Computed values

r²SCAN+U run on GaCu5Li2Cs4F24 in P2/m finished: bulk modulus B = 53 GPa
PBEsol run on CuAuLa2 in Pm finished: E_f = -0.44 eV atom⁻¹
HSE06 with spin–orbit coupling run on IrBiAs in P21/c, holes finished: S at carrier concentration 1e+18 cm⁻³ and T = 900 K = 51 uV/K, S at carrier concentration 1e+19 cm⁻³ and T = 900 K = 175 uV/K, S at carrier concentration 1e+20 cm⁻³ and T = 900 K = 250 uV/K, S at carrier concentration 1e+21 cm⁻³ and T = 900 K = 109 uV/K
r²SCAN+rVV10 run on C12H24N2O2 in P21/c finished: Pugh's ratio B/G = 1.99, longitudinal speed of sound = 4.39 km/s, shear-wave speed c_s = 2.41 km/s, mean acoustic wave velocity = 2.69 km/s, Debye characteristic temperature = 412 K, κ_L,min = 1.4 W m⁻¹ K⁻¹